We ran PBE on trigonal GeAl<sub>2</sub> in P-3m1, no. 164 and found that its volume of the conventional unit cell (3 atoms) is 52.12 Å³ and its volume per atom is 17.37 Å³.

We ran r2SCAN on GdAlO3 perovskite in Pnma and found that its volume of the conventional unit cell is 207.4 Å³, its number of atoms in the cell is 20 and its volume per atom is 10.37 Å³.

We ran SevenNet-0 (machine-learned potential) on L10 FePd and found that its volume of the conventional unit cell (Z = 1) is 27.57 Å³ and its volume per atom is 13.79 Å³.

When trigonal KPt<sub>2</sub>Se<sub>3</sub> in P-3m1, no. 164 is calculated with r²SCAN+rVV10, the volume of the conventional unit cell is 302.0 Å³ and the number of atoms in the cell is 12.

When monoclinic ScPu<sub>2</sub>Br<sub>6</sub> in C2/m, no. 12 is calculated with r²SCAN+rVV10, the volume of the conventional unit cell (Z = 2) is 542.9 Å³ and the volume per atom is 30.16 Å³.

We ran r2SCAN on Mg4Rh7As6 in Im-3m and found that its volume of the conventional unit cell is 528.4 Å³ and its number of atoms in the cell is 34.

When PdNi2In in I-4m2 is calculated with rMS-RPBEl, the volume of the conventional unit cell (8 atoms) is 111.0 Å³.

We ran PBEsol on cubic YP in Fm-3m, no. 225 and found that its volume of the conventional unit cell (Z = 4) is 175.9 Å³.